Calculated properties

Formula & Symmetry & System & Functional & Remark & Result & measured \\
\hline
RuScCaO6 & #163 & - & r²SCAN & - & mean Ru spin magnetic moment including the spin polarization it induces 0.99 μ_B & - \\
LaB3O6 & C2/c & - & r²SCAN & - & 1D u_rms(La) at 298 K 0.068 Å; 1D u_rms(B) at 298 K 0.072 Å; 1D u_rms(O) at 298 K 0.090 Å & - \\
MoY3O6 & #148 & point defect Ti_Y, x_Ti = 8.33% & HSE & - & calculated widest gap in the density of states around E_F 2.709 eV; calculated E_LUMO − E_HOMO 2.709 eV; total magnetization of the cell 13 μ_B; largest local magnetic moment (spin contribution) 1.981 μ_B & - \\
InAuBa6 & #148 & - & r²SCAN & metallic, and in good metals electrons carry most of the heat & bulk-to-shear modulus ratio 2.08; longitudinal acoustic velocity 2.14 km s⁻¹; shear sound velocity 1.16 km s⁻¹; average sound speed v_avg 1.29 km s⁻¹; T_Debye 100 K; minimum phonon thermal conductivity 0.17 W/m·K & - \\
Ca2N2F & #15 & - & r²SCAN & - & formation energy from the elements -1.8 eV/atom & - \\
NpNa3S4 & #13 & - & r²SCAN & - & Bader partial charge averaged over Na sites 0.86 e; Bader partial charge averaged over Np sites 2.03 e; Bader partial charge averaged over S sites -1.15 e & - \\
Ge4STe3 & #166 & - & DFT-LDA & - & V/N 24 Å³ per atom & - \\
Mn2HgRb3Br9 & #164 & - & r2SCAN+U+rVV10 & - & m_h (∥ ab) 1.6 m₀; m_h* (∥ c) 2.4 m₀ & - \\
HfGe4S6 & R3c & - & r²SCAN & - & electronic part of the relative permittivity at the r²SCAN level 10.76 & - \\
Sc2YGaN4 & C2/m & on the lattice of Sc2InGaN4 & r²SCAN & - & lowest Γ-point phonon frequency excluding acoustic modes (imaginary reported as negative) 88.86 cm^-1; one-third of the trace of the high-frequency dielectric tensor 8.662; isotropically averaged refractive index n(λ → ∞) 2.943 & - \\
AlLa5Se4 & #87 & - & r2SCAN+rVV10 & - & La 5d partial density of states at the Fermi level per eV per La atom 0.53; La 4f partial density of states at the Fermi level per eV per La atom 0.11; Al 3p partial density of states at the Fermi level per eV per Al atom 0.44; Se 4p partial density of states at the Fermi level per eV per Se atom 0.054 & - \\
Pt3Ba2O8(100) surface & #12 & terminated by Ba over 3 O, from the bulk band edges & r²SCAN & The ionisation energy lies outside the usual range, so it may be wrong & surface ionization potential (IP) 1.8 eV & - \\
CsHTe & #11 & - & GGA-PBEsol & - & formation energy from the elements -0.5 eV/atom & - \\
α-Al2O3 & R-3c & on the r2SCAN structure & G₀W₀@r2SCAN & - & calculated band gap 9.7 eV & band gap 8.8 eV (α, 300 K) \\
K3CO3F & #167 & hole-type charge carriers & HSE06 + spin-orbit coupling & The holes are so heavy that they may hop rather than move in bands, which the calculation assumes & thermoelectric power at 300 K and a carrier density of 1e+18 cm⁻³ 710 μV K⁻¹; thermoelectric power at 300 K and a carrier density of 1e+19 cm⁻³ 512 μV K⁻¹; thermoelectric power at 300 K and a carrier density of 1e+20 cm⁻³ 315 μV K⁻¹; thermoelectric power at 300 K and a carrier density of 1e+21 cm⁻³ 127 μV K⁻¹ & - \\
SrBa3 & #123 & - & r²SCAN & - & plasma energy ħω_p 1.87 eV; r.m.s. Fermi speed 3.60 ×10⁵ m/s; figure of merit ρ_0λ 53.9 ×10⁻¹⁶ Ω m²; ħω_p,min 1.72 eV; Drude plasma energy (maximum over directions) 2.15 eV; ρλ product along the best axis 42.2 ×10⁻¹⁶ Ω m² & - \\
Bi2TbO4Br & #123 & point defect Se_Br & r2SCAN with HSE06 band edges & - & E_ZPL (electron capture, initial charge 0) 1.19 eV; lattice relaxation energy for electron capture by the 0 charge state 0.40 eV; mean phonon energy of the q → q − 1 electron-capture transition with q = 0 36 meV; Huang–Rhys factor S (lower bound, electron capture, q = 0) 11.3; classical electron capture barrier for charge state 0 0.38 eV; luminescence band maximum for radiative capture of an electron by the defect with charge 0 0.79 eV & - \\
MnCuSbO6(100) surface & #102 & terminated by 3 O over CuMnSb, pattern: 2 of 2 that end so & r2SCAN+U & - & μ_loc (topmost Cu atoms) 0.04 μ_B; μ_loc (topmost Mn atoms) 2.60 μ_B & - \\
MoAg2I4O14 & #15 & - & HSE06+D3 & - & formation energy from the elements -0.5 eV/atom & - \\
GaLa3Se6 & #36 & - & r2SCAN+rVV10 & - & calculated V(∂E_g^dir/∂V) 0.65 eV; incompressibility K 52.8 GPa & - \\
TiZrS2 & #59 & superlattice with 2/2 periodicity & GGA-PBEsol & - & formation energy from the elements -1.6 eV/atom & - \\
AlPSe3S & #1 & - & r2SCAN+rVV10 and r2SCAN & signs depend on the cell's orientation & piezoelectric coefficient d31 -3.3 pC/N; piezoelectric coefficient d32 2.0 pC/N; piezoelectric coefficient d33 1.8 pC/N; piezoelectric coefficient d34 0.6 pC/N; piezoelectric coefficient d35 1.7 pC/N; piezoelectric coefficient d36 8.9 pC/N & - \\
MgTiWP3O12 & #9 & - & r2SCAN+U & without LO-TO splitting & maximum zone-center phonon frequency (no LO-TO splitting) 1227 cm^-1 & - \\
LaAgGeTe3 & P21/m & - & HSE & - & ε_inf 12.5; refractive index (RI) 3.54; Δn 0.271; normal-incidence reflectance below the band gap 0.313; electronic contribution to the polarizability 33.3 Å³ per formula unit & - \\
Cu8Mg3Sr & #160 & - & r²SCAN & metallic, and in good metals electrons carry most of the heat & bulk-to-shear modulus ratio 2.49; longitudinal acoustic velocity 4.62 km s⁻¹; shear sound velocity 2.36 km s⁻¹; average sound speed v_avg 2.65 km s⁻¹; T_Debye 317 K; minimum phonon thermal conductivity 0.84 W/m·K & - \\
FeNiZnF6 & #102 & - & r2SCAN+U & - & local magnetic moment on Ni -1.75 μ_B; local magnetic moment on Fe 3.47 μ_B & - \\
HgBiKS3 & #11 & - & r2SCAN shifted to the HSE06 gap + spin-orbit coupling & - & n(0) 2.62; ε_inf 6.86; refractive index at 589 nm 3.04; double refraction at long wavelengths 0.332; birefringence Δn at 589 nm 0.603; lowest photon energy with direct absorption coefficient α_dir ≥ 1 μm⁻¹ 1.97 eV & - \\
SnSrTe2 & #123 & hole-type charge carriers & r2SCAN + spin-orbit coupling & The undoped crystal's own electrons and holes change the coefficient by 10 μV/K or more up to 10¹⁸ per cm³ at 600 K and up to 10¹⁹ at 900 K, and the second set's often at heavier doping and lower temperature too. Those values hang on the gap, and on giving electrons and holes the same relaxation time. r2SCAN usually makes a gap too narrow. HSE06 gives these bands a gap of 0.50 eV & thermoelectric power at 300 K and a carrier density of 1e+18 cm⁻³ 225 μV K⁻¹; thermoelectric power at 300 K and a carrier density of 1e+19 cm⁻³ 96 μV K⁻¹; thermoelectric power at 300 K and a carrier density of 1e+20 cm⁻³ 81 μV K⁻¹ & - \\
Zn3Ca2Sr & #123 & - & r²SCAN & - & interband part of Im ε(ω) at a photon energy of 3 eV 5.0; interband part of Im ε(ω) at a photon energy of 5 eV 4.2 & - \\
columbite-type V2ZnO6 & - & - & r²SCAN & - & hole effective mass along a 3.0 m₀; m_h* (∥ c) 3.4 m₀; hole eff. mass (b direction) 7.9 m₀ & - \\
V2Mg4O9 & #165 & temperature: 300 K & r²SCAN & - & lattice contribution to the thermal conductivity 4.9 W/m·K; phonon thermal conductivity of the isotopically pure crystal 5.0 W/m·K; lattice thermal conductivity at a grain size of 100 nm 3.8 W/m·K; thermal diffusivity of the lattice 1.6 mm²/s; isochoric volumetric heat capacity 3.04 MJ/(m³ K); heat-capacity-weighted anharmonic linewidth (% of frequency) 2.9 & - \\
SiBr3 & #12 & - & r2SCAN+rVV10 & - & hole effective mass m_h* at 6° from [001] 1.2 m₀; effective mass of holes at 6° to the bc-plane normal 10 m₀; hole eff. mass (b direction) 15 m₀ & - \\